Calculated properties

We ran DFT-r2SCAN on the (001) GaMo2Ta2B4 surface (Immm) (remark: on (001), next to Mo) and found that its ΔE‡_diss from H2O(g) (r²SCAN) is 0.06 eV, its r2SCAN activation energy for dissociation of adsorbed H2O is 0.74 eV and its r2SCAN saddle-point energy for H2O dissociation is 0.06 eV. We ran DFT-r2SCAN on the (0001) surface of Ta3SnC2 (P63/mmc) (remark: on the Ta side of (0001), with the saddle 0.36 eV below the gas) and found that its ΔE‡_diss from H2O(g) (r²SCAN) is 0.00 eV. We ran DFT-r2SCAN on the (111) Tl3Sc surface (Pm-3m) (remark: on (111), with the saddle 0.01 eV below the gas) and found that its ΔE‡_diss from H2O(g) (r²SCAN) is 0.00 eV.